First-principles data

crystal  space group  functional  remark  result
ordered ZrS0.5Se0.5Te  Imm2, no. 44  DFT-LDA  -  unit cell volume (12 atoms) 326.5 Å³; volume per atom 27.21 Å³
FeCoC2  Pmc21  SevenNet-0 (machine-learned potential)  doubtful: it relaxed to a cell whose proportions differ from the given one's by over 8%  conventional cell volume 58.06 Å³; number of formula units Z 2